{"compound": "Pd2PtAu", "space_group": "P4/mmm", "method": "DFT-r2SCAN", "cell volume per atom [Å³ per atom]": 15.6}